Calculated properties

crystal	space group	functional	result
rhombohedral La₂ZnHfO₆	R3̄, no. 148	GGA-PBEsol	unit cell volume (hexagonal axes, 30 atoms) 389.7 Å³
tetragonal PbSrHf₂O₆	I4̄2m, no. 121	MACE-MPA-0 (machine-learned potential)	unit cell volume (Z = 2) 281.8 Å³